Computed values

Compound; Symmetry; System; experiment; Method; Remark; Result
rock-salt cuprous hydride; -; -; -; DFT-LDA; doubtful: the k-mesh, or the interpolation on it, may be too coarse; "GH 38.12 GPa; Young's modulus (Voigt–Reuss–Hill average) 106.5 GPa; single-crystal elastic constant C11 200.6 GPa; single-crystal elastic constant C12 159.7 GPa; single-crystal elastic constant C44 57.74 GPa"
BaGaF5; C2/c; -; -; r²SCAN; -; "hole band mass in a direction inclined at 8° to [001] 9.5 mₑ; mh at 8° to the (100) plane normal 34 mₑ"
CaPdPtGe2; P4/nmm; -; -; r²SCAN; -; resistivity–mean free path product along the worst axis 38.6 ×10⁻¹⁶ Ω m²
Y4Ni3Ga; Pmm2; -; -; r²SCAN; -; bulk modulus B0 76 GPa
discandium trisulfide; R-3; under an applied pressure of 0.5 GPa; -; AM05; -; V/N 21.1 Å^3/atom
NbW3Mo; Fmm2; at 6 GPa; -; MS-PBEl; -; D(E) averaged from about 0.2 eV below to about 0.2 eV above EF 0.431 states/eV per atom
Ta2Si on H-terminated diamond(001); -; -; -; r2SCAN with HSE06 band edges; this method failed its lab check; "n-type Schottky barrier height 4.62 eV; p-type Schottky barrier height 0.68 eV"
Zn7P10; Fdd2; H interstitial (H(i)); -; r2SCAN with HSE06 band edges; -; "ε(+/-) − Ev 1.54 eV; Ec − ε(+/-) 0.57 eV"
cubic TiN(100)/cubic CaSe(100) interface, coincidence cell 2; -; -; -; r2SCAN+rVV10 with HSE06 band edges; this method failed a lab check: a barrier's change between two metals on one substrate; "n-type Schottky barrier height 0.570 eV; p-type Schottky barrier height 2.28 eV"
FeGaRh2O6; Pmmn; -; -; r2SCAN+U; -; formation energy from the elements -1.43 eV atom⁻¹
Al31Ge16SbS16; P2; -; -; r2SCANh; -; calculated electronic band gap 1.36 eV
ScHf3Fe4; R-3m; -; -; r²SCAN; -; "plasma frequency 4.54 eV; vF,rms 6.81 ×10⁵ m/s; ρλ 16.2 ×10⁻¹⁶ Ω m²; min. plasma freq. 4.53 eV; maximum plasma energy ħω_p 4.54 eV; resistivity–mean free path product along the best axis 16.2 ×10⁻¹⁶ Ω m²"
gallium monoselenide; Fm-3m; -; GaSe (phase not stated): formation enthalpy = -161.2 kJ/mol; SevenNet-l3i5 (machine-learned potential); -; formation energy from the elements -0.35 eV atom⁻¹
rubidium lanthanum tungstate; C2/m; conduction-band electrons; -; r2SCAN + spin-orbit coupling; The electrons are so heavy that they may hop rather than move in bands, which the calculation assumes; "highest power factor normalised by the relaxation time at 300 K 3.5 ×10¹⁰ W/(m K² s); highest power factor normalised by the relaxation time at 600 K 2.9 ×10¹⁰ W/(m K² s); highest power factor normalised by the relaxation time at 900 K 3.1 ×10¹⁰ W/(m K² s)"
Sr2InAlO5; Cmc2_1; -; -; r2SCAN + spin-orbit coupling; -; "spin-splitting energy ΔE (VB) 0.00 meV; conduction band spin-splitting energy 0.00 meV"
RhPt2Au; R-3m; -; -; r²SCAN; -; "G 61.9 GPa; Young's modulus E 169 GPa; ν 0.37; density 18.4 g/cc; modulus of hydrostatic compression 213 GPa; universal anisotropy 0.95"
YPtSn; Pnma; -; -; the Boltzmann equation for a metal (r2SCAN, scaled by Ziman's formula, with PBEsol's spin-orbit correction); -; phonon-limited resistivity at 77 K from the Ziman formula (r2SCAN, including any spin-orbit correction) 7.42 μΩ cm
AgAuHg; P3m1; -; -; G0W0@r2SCAN; -; "G0W0 electron lifetime at 2 eV 16.8 fs; inelastic mean free path of electrons at 2 eV from one-shot GW 21.6 nm; inelastic mean free path of electrons at 5 eV from one-shot GW 4.5 nm; G0W0 quasiparticle lifetime of holes 2 eV below the Fermi level 16.2 fs; hot-hole inelastic mean free path λh at 2 eV from one-shot GW 14.9 nm"
FeNi2Bi; Pmna; -; -; r2SCAN+rVV10; -; magnetic moment 1.05 μB per atom
P-3m1 BaMg2Sb2(0001) on P4/nmm ThOS(001); -; -; -; r2SCAN+rVV10; -; "separation work 0.691 J/m²; minimum interfacial distance 2.50 angstrom; interface dipole barrier -0.889 eV"
ScPdGa; Pnma; -; -; r²SCAN; without LO-TO splitting; highest optical phonon frequency at Γ 265 cm^-1
Rh3Ir4; I4/mmm; -; -; r²SCAN; -; "ε2^inter(3 eV) 16; ε2^inter(5 eV) 4.2"
Ca2IrCuN2; Pmmm; -; -; MACE-MPA-0 (machine-learned potential); -; min. optical phonon freq. at Γ (imag. as negative) 65.56 cm^-1
Tl5NpSe4; C2/m; -; -; r2SCAN+rVV10; -; site-resolved magnetic moment (Np) 3.70 μB
Ti3Ru2OsP3(140) surface; Amm2; -; -; r2SCAN+rVV10; -; surface energy per unit area 2.20 J/m²
SrIrPd2Ga4; R-3m; -; -; r²SCAN; -; "CIELAB lightness L* 78; CIE a* -4; b* 12; C*ab 13"
potassium tetraiodopalladate(II); I4/mmm; -; -; r2SCAN+rVV10; -; "electron effective mass for density of states calculations 2.0 mₑ; effective conduction band density of states (300 K) 7.1e+19 cm⁻³; splitting between the lowest and second-lowest conduction bands 3.92 eV; mh* 0.78 mₑ; density of states effective mass of holes 1.1 mₑ; valence-band effective DOS at 300 K 2.8e+19 cm⁻³"
Ti5Ru4Ir; P4/mmm; -; -; r²SCAN; -; "nearest-neighbour Ti–Ru distance 2.63 angstrom; nearest-neighbour Ti–Ir distance 2.69 angstrom"
LaCu2SiP; I4mm; -; -; r²SCAN; -; "plasma frequency 3.44 eV; vF,rms 6.01 ×10⁵ m/s; ρλ 26.4 ×10⁻¹⁶ Ω m²; min. plasma freq. 2.83 eV; maximum plasma energy ħω_p 3.71 eV; resistivity–mean free path product along the best axis 23.3 ×10⁻¹⁶ Ω m²"
In7IrVO8; F-43m; -; -; r2SCAN+U and HSE06; -; total (electronic + ionic) dielectric constant 18.0
gallium antimonate(11-1) surface; P2_1/c; -; -; r²SCAN; -; surface energy per unit area 1.20 J/m²
GaAl2P3; I-4m2; under biaxial strain of +2% in the (001) plane; -; GGA-PBEsol; -; "min. optical phonon freq. at Γ (imag. as negative) 108.8 cm^-1; orientation-averaged phonon thermal conductivity at 300 K 36.91 W/m-K; κ_lat ⊥ c at 300 K 41.82 W/m-K; average lattice thermal conductivity of the isotopically pure crystal at 300 K 37.66 W/m-K"